First-principles data

KBaScF₆ (P3̄1c) by DFT-r2SCAN → mean atomic volume 18.7 Å³ per atom